Computed values

Y2Bi in Pnma by r2SCAN+rVV10 → DOS at E_F 0.49 per eV per atom
Bi2SF4 in P4_2/mnm by r²SCAN → in-plane (ab) hole effective mass 0.35 m_e, c-axis hole mass m_h,c 0.86 m_e